First-principles data

Compound; Space group; Case; Functional; Remark; Result
orthorhombic Mg5Sn2Sr; Immm; -; DFT (r2SCAN); -; "mean Bader charge on strontium atoms 1.36 e; mean Bader charge on tin atoms -3.12 e"
tetragonal AgIn2SbTe2; I-4m2; CB electrons; r2SCAN+SOC; The undoped crystal's own electrons and holes change the coefficient by 10 μV/K or more up to 10¹⁸ per cm³ at 300 K, up to 10¹⁸ at 600 K and up to 10¹⁹ at 900 K, and the second set's often at heavier doping and lower temperature too. Those values hang on the gap, and on giving electrons and holes the same relaxation time. r2SCAN usually makes a gap too narrow. HSE06 gives these bands a gap of 0.28 eV; "Seebeck coefficient (1e+18 cm⁻³ doping, 600 K) -82 μV K⁻¹; Seebeck coefficient (1e+19 cm⁻³ doping, 600 K) -92 μV K⁻¹"
cubic KMg4Mn6O15; Im-3m; -; r2SCAN+U; -; electronic DOS at the Fermi energy 0.045 per eV per atom
monoclinic N6Na3ScU2; C2/m; -; DFT (r2SCAN); -; "mean Bader charge on sodium atoms 0.84 e; mean Bader charge on scandium atoms 1.92 e; mean Bader charge on uranium atoms 2.48 e; mean Bader charge on nitrogen atoms -1.57 e"
hexagonal CdHgSr; P-6m2; -; DFT (r2SCAN); -; "minimum mercury–cadmium bond distance d_min 2.89 Å; minimum strontium–mercury bond distance d_min 3.52 Å"
NiPtO2; R-3m; -; DFT (r2SCAN); -; B_0 225 GPa
hexagonal CuRbTe; P6_3/mmc; -; hybrid DFT (HSE06); -; calculated minimum direct band gap 1.527 eV
V3MnFe2; P4/mmm; -; DFT (r2SCAN); -; "site-resolved magnetic moment (Mn) 2.96 Bohr magnetons; site-resolved magnetic moment (Fe) 2.65 Bohr magnetons"
monoclinic Br2C4FeO4; C2; -; r2SCAN+U+rVV10; -; "Fe 3d orbital occupancy per atom 6.8; iron 3d band centre (filled states only, valence band top at zero) -2.69 eV; C 2p orbital occupancy per atom 2.1; carbon 2p band centre (filled states only, valence band top at zero) -6.23 eV; O 2p orbital occupancy per atom 4.3; oxygen 2p band centre (filled states only, valence band top at zero) -6.54 eV"
MgCdZn2TeS3; Cm; -; PBEsol+D3(BJ); -; hole effective mass m_h* harmonically averaged over directions 0.303 m_0
monoclinic NiPd3Y4; Pm; -; DFT (r2SCAN); -; "imaginary dielectric function ε_2 (interband only) at 3 eV 9.4; imaginary dielectric function ε_2 (interband only) at 5 eV 6.8"
MgZr5Sb3; P63/mcm; -; DFT (r2SCAN); -; "imaginary dielectric function ε_2 (interband only) at 0.5 eV 68; imaginary dielectric function ε_2 (interband only) at 0.75 eV 47; imaginary dielectric function ε_2 (interband only) at 1 eV 36; imaginary dielectric function ε_2 (interband only) at 1.25 eV 28; imaginary dielectric function ε_2 (interband only) at 1.5 eV 27; imaginary dielectric function ε_2 (interband only) at 2 eV 19"